Calculated properties

Calculations on BaMgSe2 (Cmcm) (in the BaMgS2 lattice) with DFT-HSE06 (remark: without LO-TO splitting) yield a highest Γ-point phonon frequency of 369 1/cm. Calculations on K2SrNpCl8 (P2/m) with r²SCAN+rVV10 yield a total magnetic moment per atom of 0.25 μB/atom. Calculations on Sr2ZnRuO5 (Cmc21) with DFT-r2SCAN yield an a-axis electron effective mass of 8.9 m_e, an electron mass parallel to the b-axis of 26 m_e and an effective electron mass in the c direction of 41 m_e. Calculations on Y3Ag4MnS8 (C2/m) with DFT-r2SCAN yield an E_above_hull of 55 meV per atom, an E_coh of 4.44 eV/atom and a mass density of 5.00 g cm⁻³. Calculations on AgGaGeO4 (I-4) with DFT-r2SCAN (remark: signs depend on the cell's orientation) yield a piezoelectric constant e14 of -0.19 C m⁻², a piezoelectric constant e15 of -0.17 C m⁻², a piezoelectric constant e31 of -0.25 C m⁻² and a piezoelectric constant e36 of -0.39 C m⁻². Calculations on Mn2Fe3Zn (P4/mmm) with DFT-r2SCAN yield a shortest Fe–Fe distance of 2.58 angstrom, a shortest Mn–Mn distance of 2.58 angstrom and a shortest Zn–Zn distance of 2.58 angstrom. Calculations on the copper germanium telluride (010) [Imm2]/AgScO2 (01-12) [R-3m] interface with r²SCAN+rVV10 with HSE06 band edges (remark: this method failed a lab check: a barrier's change between two metals on one substrate) yield a Schottky barrier height for electrons of 1.64 eV and a Schottky barrier height for holes of 1.88 eV. With r²SCAN+rVV10, we obtain for AgSbCl6 (P42/m) a Vzz(Ag) of 3.81 ×10²¹ V/m², an Ag-site field-gradient asymmetry parameter of 0.00, a Vzz(Sb) of -3.07 ×10²¹ V/m², a Sb-site field-gradient asymmetry parameter of 0.07, a magnitude of the Sb quadrupole coupling constant of 40.3 MHz and a Sb NQR frequency ν_NQR (highest line) of 12.1 MHz. With DFT-r2SCAN, we obtain for Hf2CuAl3 (R-3m) a bulk elastic modulus of 134 GPa. Calculations on electrons in the conduction band of MgZnTe2 (Pmn21) with HSE06 + spin-orbit coupling yield a maximum power factor per unit relaxation time (PF/τ) at 300 K of 10 ×10¹⁰ W/(m K² s), a maximum power factor per unit relaxation time (PF/τ) at 600 K of 33 ×10¹⁰ W/(m K² s) and a maximum power factor per unit relaxation time (PF/τ) at 900 K of 59 ×10¹⁰ W/(m K² s). Calculations on Nb5Ru6Sn (Immm) with DFT-r2SCAN yield a ⟨q_Bader⟩(Nb) of 1.15 e, a ⟨q_Bader⟩(Ru) of -1.03 e and a ⟨q_Bader⟩(Sn) of 0.41 e. Calculations on Cd3In2Se3S3 (R3) with r²SCAN + spin-orbit coupling yield a r2SCAN Eg w/ SOC of 1.28 eV. Calculations on Ca3Co2O6 (C2/c) with GW (G0W0@r²SCAN) yield a quasiparticle residue at the top of the valence band of 0.64 and a quasiparticle residue at the bottom of the conduction band of 0.60. With DFT-r2SCAN, we obtain for Na5TaO5 (C2/c) (calculated at 300 K) a lattice thermal conductivity κL of 3.1 W m⁻¹ K⁻¹, a κL (isotopically pure) of 3.1 W m⁻¹ K⁻¹, a lattice thermal conductivity at a grain size of 100 nm of 2.4 W m⁻¹ K⁻¹, a lattice heat diffusivity of 1.2 mm²/s, a CV/V of 2.46 MJ/(m³ K) and an anharmonic linewidth/frequency (heat-capacity-weighted, %) of 3.3. With DFT-HSE06, we obtain for Ba2MgSe2F2 (P-4m2) a theoretical energy band gap of 3.63 eV. With r²SCAN+rVV10, we obtain for Ca3MgTe4 (Cmmm) a mass density of 4.44 g cm⁻³, an E_compound − E_competing phases of 32 meV per atom and an E_coh of 3.97 eV/atom. Calculations on the cadmium (10-10)/ML hafnium diselenide junction with r²SCAN+rVV10 yield a sheet-induced vacuum level shift of 0.729 eV. With DFT-HSE06, we obtain for SrZrN2 (R-3m) an ε∞ of 7.80, a refractive index n of 2.79, a linear birefringence of 0.201, a reflectance in the transparent region below the gap of 0.223 and a clamped-ion polarisability of 9.65 Å³ per formula unit. Calculations on Ti2TaMoGeSi (P4mm) (1:1 superlattice) with r²SCAN+rVV10 (remark: doubtful: it includes the strain energy of another functional's geometry) yield a ΔHf of -0.41 eV/atom. With DFT-r2SCAN, we obtain for CrMnRhSi (F-43m) a ΔHf of -0.48 eV/atom. Calculations on MnNiSn (F-43m) with optB86b-vdW (remark: doubtful: it includes the strain energy of another functional's geometry) yield a ΔHf of -0.05 eV/atom. Calculations on CaCuMgVSe4 (P1) with DFT-r2SCAN (remark: the magnetic order is undecided) yield a max. atomic moment of 2.04 Bohr magnetons, a saturation magnetisation μ_0M_s of 0.05 T, a magnitude of the spin polarisation of the Fermi-level density of states of 23 % and a ferromagnetic stabilization energy relative to the lowest competing magnetic order of -14 meV per magnetic atom. With r²SCAN+U, we obtain for Sr2MnRhO6 (I4/m) a volume-specific absorption cross-section σ_abs/V of a small sphere in H₂O (400–700 nm) of 19 μm²/μm³ and a volume-specific absorption cross-section σ_abs/V of a small sphere in H₂O (700–1350 nm) of 11 μm²/μm³. Calculations on BiAlRuO6 (P42nm) with DFT-r2SCAN yield an antiferromagnetic transition temperature of 65 K, a magnetic transition temperature (MFA) of 90 K, a paramagnetic Curie temperature θp of -44 K, an energy span of the magnon dispersion of 39 meV, a maximum magnon velocity of 13 km/s and a lowest magnon propagation speed of 6.1 km/s.